DFT results

[DFT (r2SCAN)] Ti2NiAl5 (P2): unit cell volume = 121.1 Å³, number of formula units Z = 1, volume per atom = 15.13 Å³
[DFT-PBEsol] L12 Co₃Ta (Pm3̄m): unit cell volume = 46.18 Å³, number of atoms in the cell = 4
[DFT (r2SCAN)] ZnCdSb₂ (P2₁/c): volume of the unit cell (16 atoms) = 429.6 Å³
[DFT-PBEsol] NiCu₃AgCa (Cm): volume of the unit cell (12 atoms) = 171.4 Å³, volume per atom = 14.28 Å³
[hybrid DFT (HSE06)] KNa2POS3 (Cm): cell volume = 358.1 Å³, number of formula units Z = 2
[DFT (r2SCAN)] TiNa₂Cl₆ (P3̄m1) (remark: doubtful: two programs disagree under PBEsol): unit-cell volume (Z = 1) = 238.2 Å³
[DFT (r2SCAN)] AuBaO₂ (R3̄m): cell volume V (hexagonal axes) = 279.0 Å³, number of atoms in the cell = 12, volume per atom = 23.25 Å³
[DFT-PBEsol] Nb4MoGe3 (I4/mcm): volume of the conventional unit cell (32 atoms) = 511.3 Å³, volume per atom = 15.98 Å³
[DFT-PBEsol] BiSn₄Au₂Ni₆Sb (P1): unit-cell volume = 242.1 Å³, number of atoms in the cell = 14, volume per atom = 17.29 Å³
[DFT (r2SCAN)] Pt₃Ba₂O₈ (R3̄m): unit cell volume (hexagonal axes, 39 atoms) = 607.6 Å³
[DFT-PBE] MnAu (Pm3̄m) (remark: not the ground state): volume of the unit cell = 33.44 Å³, number of formula units Z = 1
[PET-OMat-S (machine-learned potential)] PbSiC₂ (P4̄m2): volume of the unit cell (4 atoms) = 56.37 Å³, volume per atom = 14.09 Å³
[PET-OMat-S (machine-learned potential)] MgHg7S4Se4 (P3m1): unit-cell volume (16 atoms) = 453.9 Å³
[DFT-PBEsol] K₄RbCsBr₆ (C2/m): unit cell volume = 907.6 Å³, number of atoms in the cell = 24, volume per atom = 37.81 Å³
[PET-OMat-S (machine-learned potential)] MoCr₃ZrHf (R3m): unit-cell volume (hexagonal axes) = 284.3 Å³, number of atoms in the cell = 18, volume per atom = 15.80 Å³
[hybrid DFT (HSE06)] PdZrSi (Pnma): unit cell volume (12 atoms) = 195.6 Å³
[N12] AlGaInAs₃ (P3m1): cell volume V = 145.3 Å³, number of formula units Z = 1
[r2SCAN+rVV10+SOC] Rh₈HfAl₃ (P3m1): conventional cell volume = 181.8 Å³, number of formula units Z = 1, volume per atom = 15.15 Å³
[DFT (r2SCAN)] BaIrP₂O₈ (C2/m): unit-cell volume (Z = 2) = 327.6 Å³
[DFT-PBEsol] BiRuTa (F4̄3m): conventional cell volume = 242.8 Å³, number of formula units Z = 4
[DFT (r2SCAN)] HgMgS₂ (I4₁/amd): conventional cell volume = 315.4 Å³, number of formula units Z = 4, volume per atom = 19.71 Å³
[r2SCAN+rVV10] RbSbS₂ (P1̄): volume of the unit cell = 468.5 Å³, number of formula units Z = 4, volume per atom = 29.28 Å³
[DFT (r2SCAN)] W₃NbCN₃ (P6̄m2): volume of the conventional unit cell = 83.01 Å³, number of atoms in the cell = 8, volume per atom = 10.38 Å³
[DFT (r2SCAN)] CdCu₂BaF₈ (I422): unit cell volume = 338.6 Å³, number of formula units Z = 2, volume per atom = 14.11 Å³
[rVV10] F (R3̄m) (remark: doubtful: two programs disagree under rVV10): volume of the conventional unit cell (hexagonal axes) = 85.20 Å³, number of atoms in the cell = 6
[PET-OMat (a learned potential that was trained on PBE), at its own relaxed structure and not DFT's] Sn₂Rh (I4/mcm): cell volume V = 242.8 Å³, number of atoms in the cell = 12, volume per atom = 20.23 Å³
[MS1] Zr3ZnN (Pm-3m): volume of the conventional unit cell (Z = 1) = 87.27 Å³
[DFT (LDA)] Pt2STe2Se (P3m1): unit cell volume = 125.3 Å³, number of formula units Z = 1
[r2SCAN+rVV10] RbAgZnSe2 (Cmme): cell volume (Z = 4) = 539.2 Å³, volume per atom = 26.96 Å³
[DFT (r2SCAN)] GdZr2Ni2RuSb3 (P3m1): volume of the unit cell = 184.8 Å³, number of atoms in the cell = 9
[hybrid DFT (HSE06)] SnGaZnP₃ (Cm): unit cell volume (Z = 2) = 263.5 Å³
[DFT-PBE] TiZrN₂ (C2/m): unit cell volume = 262.1 Å³, number of formula units Z = 6